Sn<sub>2</sub>Zn<sub>2</sub>Sb<sub>3</sub>P (C2, monoclinic) | r²SCAN | magnetic moment per formula unit 0.00 μB
K<sub>2</sub>TeS<sub>2</sub> (Cmc2<sub>1</sub>, orthorhombic) | r²SCAN | magnetic moment per formula unit 0.00 μB
Sr<sub>2</sub>BN<sub>2</sub>F (Pnma, orthorhombic) | r²SCAN | magnetic moment 0.00 μB per formula unit
MgZn<sub>2</sub>S<sub>3</sub> (magnesium zinc sulfide) (Cmc2<sub>1</sub>, orthorhombic) | HSEsol | magnetic moment per formula unit 0.00 μB
C<sub>14</sub>H<sub>8</sub>Fe<sub>2</sub>N<sub>6</sub>O<sub>4</sub>S<sub>4</sub> (P-1, triclinic) | rVV10 (remark: other calculations of this phase find no net moment) | magnetic moment 2.00 μB/formula unit
TiCo<sub>2</sub>Be intermetallic (Fm-3m, cubic) | r²SCAN | total magnetic moment per formula unit 0.00 μB
VW<sub>4</sub>Bi intermetallic (P4/nmm, tetragonal) | r²SCAN (remark: the magnetic order is undecided) | total magnetic moment 1.37 μB/formula unit
Fe<sub>2</sub>SbTe (P-6m2, hexagonal) | r²SCAN | magnetic moment 0.00 μB/formula unit